First-principles data

At the r2SCAN level, SnCo5Sc2Si2 (P4/mbm) shows a convex hull distance ΔE_hull of 84 meV/atom, a cohesion energy of 4.85 eV/atom, a DOS at EF of 0.33 per eV per atom, a bare Sommerfeld coefficient of 7.7 mJ/(mol K²), a density of 6.75 g/cm^3 and an E_form (SOC) of -0.422 eV/atom. At the r2SCAN level, RuSc3C4 (Immm) shows a convex hull distance ΔE_hull of 0.0 meV/atom, a cohesion energy of 6.69 eV/atom, a DOS at EF of 0.32 per eV per atom, a bare Sommerfeld coefficient of 6.08 mJ/(mol K²) and a density of 5.12 g/cm^3. According to r2SCAN, Ga2AgSr (Cmcm) has a convex hull distance ΔE_hull of 72 meV/atom, a cohesion energy of 2.96 eV/atom, a DOS at EF of 0.34 per eV per atom, a bare Sommerfeld coefficient of 3.24 mJ/(mol K²) and a density of 6.33 g/cm^3. According to r2SCAN, Ti5Si4 (P41212) has a convex hull distance ΔE_hull of 0.0 meV/atom, a cohesion energy of 5.50 eV/atom, a DOS at EF of 0.60 per eV per atom, a bare Sommerfeld coefficient of 12.78 mJ/(mol K²) and a density of 4.30 g/cm^3. When Ti5Si4 (P41212) is measured, the density is 4.25 g/cm³ (tetragonal). At the r2SCAN level, ZnMg3Li (Cmcm) shows a convex hull distance ΔE_hull of 13 meV/atom, a cohesion energy of 1.74 eV/atom, a DOS at EF of 0.23 per eV per atom, a bare Sommerfeld coefficient of 2.70 mJ/(mol K²) and a density of 2.57 g/cm^3. According to r2SCAN, Sc4CoPd2 (R-3m) has a convex hull distance ΔE_hull of 91 meV/atom, a cohesion energy of 4.71 eV/atom, a DOS at EF of 0.49 per eV per atom, a bare Sommerfeld coefficient of 8.05 mJ/(mol K²) and a density of 5.59 g/cm^3. According to r2SCAN, Ru5CrTa2B2 (P4/mbm) has a convex hull distance ΔE_hull of 0.0 meV/atom, a cohesion energy of 6.79 eV/atom, a DOS at EF of 0.35 per eV per atom, a bare Sommerfeld coefficient of 8.3 mJ/(mol K²), a density of 12.31 g/cm^3 and an E_form (SOC) of -0.467 eV/atom. According to r2SCAN, Ni19Si12 (C2) has a convex hull distance ΔE_hull of 35 meV/atom, a cohesion energy of 5.14 eV/atom, a DOS at EF of 0.50 per eV per atom, a bare Sommerfeld coefficient of 36.9 mJ/(mol K²) and a density of 6.83 g/cm^3. According to r2SCAN, Os2USi2 (I4/mmm) has a convex hull distance ΔE_hull of 0.0 meV/atom, a cohesion energy of 6.89 eV/atom, a DOS at EF of 0.61 per eV per atom, a bare Sommerfeld coefficient of 7.15 mJ/(mol K²), a density of 13.44 g/cm^3 and an E_form (SOC) of -0.682 eV/atom. At the r2SCAN level, Ba4Pt2Au (I-42d) shows a convex hull distance ΔE_hull of 11 meV/atom, a cohesion energy of 4.06 eV/atom, a DOS at EF of 0.54 per eV per atom, a bare Sommerfeld coefficient of 8.82 mJ/(mol K²), a density of 8.04 g/cm^3 and an E_form (SOC) of -0.734 eV/atom. According to r2SCAN, RbIrOsO6 (Imma) has a convex hull distance ΔE_hull of 45 meV/atom, a cohesion energy of 4.87 eV/atom, a DOS at EF of 0.50 per eV per atom, a bare Sommerfeld coefficient of 10.62 mJ/(mol K²), a density of 7.29 g/cm^3 and an E_form (SOC) of -1.220 eV/atom. According to r2SCAN, Al9NiCa (P6_3/mmc) has a convex hull distance ΔE_hull of 2 meV/atom, a cohesion energy of 3.80 eV/atom, a DOS at EF of 0.29 per eV per atom, a bare Sommerfeld coefficient of 7.5 mJ/(mol K²) and a density of 2.93 g/cm^3. At the r2SCAN level, IrSrSi (P2_13) shows a convex hull distance ΔE_hull of 33 meV/atom, a cohesion energy of 5.32 eV/atom, a DOS at EF of 0.70 per eV per atom, a bare Sommerfeld coefficient of 4.92 mJ/(mol K²), a density of 7.52 g/cm^3 and an E_form (SOC) of -0.770 eV/atom. At the r2SCAN level, Pd3YCa2 (Cmmm) shows a convex hull distance ΔE_hull of 0.0 meV/atom, a cohesion energy of 4.19 eV/atom, a DOS at EF of 0.43 per eV per atom, a bare Sommerfeld coefficient of 6.12 mJ/(mol K²) and a density of 6.26 g/cm^3. At the r2SCAN level, PtAg3F8 (C222) shows a convex hull distance ΔE_hull of 59 meV/atom, a cohesion energy of 3.14 eV/atom, a DOS at EF of 0.47 per eV per atom, a bare Sommerfeld coefficient of 13.3 mJ/(mol K²), a density of 5.29 g/cm^3 and an E_form (SOC) of -1.372 eV/atom. According to r2SCAN, Sc8PTe3S3 (R-3m) has a convex hull distance ΔE_hull of 76 meV/atom, a cohesion energy of 4.99 eV/atom, a DOS at EF of 0.37 per eV per atom, a bare Sommerfeld coefficient of 13.2 mJ/(mol K²), a density of 4.36 g/cm^3 and an E_form (SOC) of -1.572 eV/atom. At the r2SCAN level, Sc3O (R-3c) shows a convex hull distance ΔE_hull of 38 meV/atom, a cohesion energy of 5.30 eV/atom, a DOS at EF of 0.96 per eV per atom, a bare Sommerfeld coefficient of 9.08 mJ/(mol K²) and a density of 3.54 g/cm^3. According to r2SCAN, Sc4P3Te (P6_3/mmc) has a convex hull distance ΔE_hull of 1 meV/atom, a cohesion energy of 5.23 eV/atom, a DOS at EF of 0.20 per eV per atom, a bare Sommerfeld coefficient of 3.68 mJ/(mol K²), a density of 4.10 g/cm^3 and an E_form (SOC) of -1.663 eV/atom. According to r2SCAN, PtSc2As (Amm2) has a convex hull distance ΔE_hull of 95 meV/atom, a cohesion energy of 5.51 eV/atom, a DOS at EF of 0.36 per eV per atom, a bare Sommerfeld coefficient of 3.36 mJ/(mol K²), a density of 7.87 g/cm^3 and an E_form (SOC) of -1.349 eV/atom. At the r2SCAN level, In16Mg13 (I-43m) shows a convex hull distance ΔE_hull of 53 meV/atom, a cohesion energy of 2.16 eV/atom, a DOS at EF of 0.35 per eV per atom, a bare Sommerfeld coefficient of 23.8 mJ/(mol K²) and a density of 5.19 g/cm^3. According to r2SCAN, Ga4V5 (I4/mmm) has a convex hull distance ΔE_hull of 74 meV/atom, a cohesion energy of 4.08 eV/atom, a DOS at EF of 0.30 per eV per atom, a bare Sommerfeld coefficient of 6.30 mJ/(mol K²) and a density of 6.99 g/cm^3. At the r2SCAN level, ZnRh4Ca2As3 (P-4m2) shows a convex hull distance ΔE_hull of 32 meV/atom, a cohesion energy of 4.43 eV/atom, a DOS at EF of 0.48 per eV per atom, a bare Sommerfeld coefficient of 11.3 mJ/(mol K²) and a density of 7.39 g/cm^3. At the r2SCAN level, Y2CoNiSn4 (Pm) shows a convex hull distance ΔE_hull of 72 meV/atom, a cohesion energy of 4.30 eV/atom, a DOS at EF of 0.28 per eV per atom, a bare Sommerfeld coefficient of 5.36 mJ/(mol K²), a density of 7.26 g/cm^3 and an E_form (SOC) of -0.468 eV/atom. According to r2SCAN, Zn3Y2Si (Pmm2) has a convex hull distance ΔE_hull of 28 meV/atom, a cohesion energy of 3.45 eV/atom, a DOS at EF of 0.53 per eV per atom, a bare Sommerfeld coefficient of 7.50 mJ/(mol K²) and a density of 5.57 g/cm^3.